Task: estimate the PBE result for the (110) face of RuNiGe₂ (ruthenium nickel germanide) (space group P4/mmm, #123) (8.5 Å thick layer) (remark: doubtful: it includes the strain energy of another functional's geometry).
Answer: surface energy γ 0.62 J m-2

Task: estimate the PBEsol result for BaIn (space group Cmcm).
Answer: λep⟨(ħω)²⟩ 20 meV² and electron-phonon-coupling-weighted log-average phonon energy 7.8 meV

Task: estimate the r²SCAN result for RuReO4 (space group Pc).
Answer: density ρ 9.12 g/cm^3, decomposition energy ΔEd (compound minus competing phases) 40 meV atom⁻¹, crystal binding energy relative to isolated atoms 5.64 eV/atom and DOS at EF 0.23 per eV per atom

Q: What does PBE give for intermetallic CsGa₇ (space group R3̄m, #166)?
A: The magnetic moment is 0.00 μB per atom.

Q: What does r2SCAN+U give for KFeO₂ (potassium iron oxide) (space group R32, #155)?
A: The density ρ is 3.26 g/cm^3 and the decomposition energy ΔEd (compound minus competing phases) is 26 meV atom⁻¹.

Q: What does r²SCAN give for Lu2Tl (space group P63/mmc) (remark: the magnetic order is undecided)?
A: The largest site-resolved magnetic moment is 0.24 Bohr magnetons, the saturation magnetization is 0.10 T, the absolute spin polarisation at the Fermi level is 58 % and the energy change from FM to the most stable non-FM ordering is 2 meV per magnetic atom.

Task: estimate the r²SCAN result for Ba₄Bi₂O (barium bismuth oxide) (space group I4mm, #107).
Answer: bulk modulus B 32 GPa

Task: estimate the Boltzmann equation in PET-MAD, on a structure that the potential relaxed and DFT didn't result for AgY₃SiSe₇ (space group P6₃, #173) (temperature: 300).
Answer: directionally averaged lattice contribution to the thermal conductivity at 300 K (MLFF + BTE) 1.10 W/m·K, lattice thermal conductivity along the most conductive direction at 300 K from the Boltzmann transport equation with a machine-learned potential 1.53 W/m·K, MLIP-BTE phonon thermal conductivity at 300 K, minimised over all directions 0.89 W/m·K, max-to-min anisotropy ratio of the phonon thermal conductivity at 300 K from BTE calculations with a machine-learned force field 1.72, Tr(κL)/3 of the isotope-pure crystal at 300 K from the phonon Boltzmann equation with an ML interatomic potential 1.12 W/m·K and mean frequency-normalised phonon linewidth at 300 K from MLIP-based Boltzmann transport 2.5 %

Task: estimate the PBEsol, quasi-harmonic to first order result for ZrGe (zirconium germanide) (space group Cmcm, #63).
Answer: αL (directional mean, 300 K, PBEsol) 9.4 ppm/K, DFT-PBEsol average linear TEC in the range 300–1000 K 10.0 ppm/K, average Grüneisen parameter at 300 K (PBEsol) 1.75 and isochoric thermal pressure coefficient at 300 K calculated with the PBEsol functional 3.72 MPa/K

Task: estimate the LDA result for a neutral Pb-on-S antisite in rock-salt PbS (supercell of 54 atoms, under sulfur-rich conditions) (remark: doubtful).
Answer: ΔEf 4.22 eV

Task: estimate the r2SCAN+rVV10 result for Zn₃Te₂I₂ (space group P4̄m2, #115).
Answer: electron effective mass 0.20 mₑ

Task: estimate the B3LYP result for In₂GaAlSb₄ (indium gallium aluminum antimonide) (space group P4̄2m, #111).
Answer: calculated Eg 1.16 eV

Q: What does r2SCAN+rVV10 give for NaNbO₃ (sodium niobium oxide) (space group R3m, #160)?
A: The static εr is 62.9.
In the lab, NaNbO3 (Pbcm) shows a static permittivity of 600 (single crystal).

Task: estimate the HSE06@PBE result for NaCl-type SrSe.
Answer: calculated minimum vertical band gap 3.718 eV
As measured, it has a smallest direct gap of 4.47 eV (NaCl type, single crystal, 2 K, direct gap at X point).

Task: estimate the G0W0 from r2SCAN result for RbNa₂BO₃ (space group Pmmn, #59).
Answer: offset of the lowest direct bandgap above the fundamental bandgap in one-shot GW before excitonic corrections 0.29 eV

Task: estimate the a switching path (energies and Berry phases in r2SCAN) result for β-SrAl₂O₄ (space group P6₃, #173).
Answer: theoretical polarization switching field 12.4 MV/cm